First-principles data

DFT (r2SCAN) gives HfTiIr (space group #74) a magnetic moment per formula unit of 0.00 μB.
hybrid DFT (HSE06) gives In2AlP3 (space group Cmc21) a magnetic moment per formula unit of 0.00 μB.
r2SCAN+rVV10 gives TaNF₂ (space group #4) a magnetic moment per formula unit of 0.00 μB.
DFT-PBEsol predicts that ThZr5Ni2 (space group Amm2) has a magnetic moment per formula unit of 0.00 μB.
r2SCAN+rVV10 gives Pb₃UO₆ (space group #14) a magnetic moment per formula unit of 0.00 μB.
DFT (r2SCAN) predicts that Fe₆Ge₅ (space group #12) has a magnetic moment per formula unit of 12.62 μB.
DFT (r2SCAN) gives AlPO₄ (space group #136) a magnetic moment per formula unit of 0.00 μB.
DFT (r2SCAN) predicts that Zr₂N₂Te (space group #194) has a magnetic moment per formula unit of 0.00 μB.
DFT (r2SCAN) gives KScOF₂ (space group #123) a magnetic moment per formula unit of 0.00 μB.
DFT (r2SCAN) gives SrMo2O7 (space group Cmme) a magnetic moment per formula unit of 0.00 μB.
DFT (r2SCAN) gives Cr₂RuB₁₂ (space group #58) a magnetic moment per formula unit of 0.00 μB.
DFT (r2SCAN) gives SiSe₂ (space group #137) a magnetic moment per formula unit of 0.00 μB.
hybrid DFT (HSE06) predicts that MgBeTe₂ (space group #33) has a magnetic moment per formula unit of 0.00 μB.
DFT (r2SCAN) predicts that MnP-type FeAs (space group Pnma) has a magnetic moment per formula unit of 0.00 μB.
DFT-PBEsol gives MnZnC₂O₆ (space group #148) (remark: other calculations of this phase find no net moment) a magnetic moment per formula unit of 5.0 μB.
r2SCAN+rVV10 predicts that Mg₃HgSe₄ (space group #215) has a magnetic moment per formula unit of 0.00 μB.
DFT (r2SCAN) gives KRhTe₂ (space group #164) a magnetic moment per formula unit of 0.00 μB.
DFT (r2SCAN) gives BaAu2P4 (space group C222) a magnetic moment per formula unit of 0.00 μB.
DFT (r2SCAN) predicts that MgPtSi (space group Pnma) has a magnetic moment per formula unit of 0.00 μB.
mBEEF gives PuF₃ (space group #194) a magnetic moment per formula unit of 5.0 μB.
r2SCAN+rVV10 predicts that K₃SbSe₃ (space group #198) has a magnetic moment per formula unit of 0.00 μB.
DFT (r2SCAN) gives Mn2CrTiS6 (space group R3) (remark: not the ground state) a magnetic moment per formula unit of 12.0 μB.
LAK gives Pb₂FeTaO₆ (space group #123) (remark: other calculations of this phase find no net moment) a magnetic moment per formula unit of 4.96 μB.
DFT (r2SCAN) predicts that AgNi₂AlO₄ (space group #121) (remark: another spin order may be lower) has a magnetic moment per formula unit of 4.0 μB.